Simulation summary

Fe5CoNi2B8 (Pm) by WC (remark: another spin order may be lower) → total spin moment 3.63 μB/formula unit
LiLuHg6 (P-6m2) by r2SCAN → total spin moment per formula unit 0.00 μB
K7Na (Fm-3m) by r2SCAN → net moment 0.00 μB/formula unit
VW2Mo2 (C2/m) by r2SCAN → total spin moment per formula unit 0.00 μB
CaMnS3 (I4/m) by PBE → magnetic moment per formula unit 0.24 μB
LuBiO2Cl2 (P4mm) by r2SCAN → net moment per formula unit 0.00 μB
FeF2 (I4/mmm) by PBEsol → total magnetic moment 0.00 μB per formula unit
Ba3O (R-3) by r2SCAN → net magnetic moment 1.09 μB/formula unit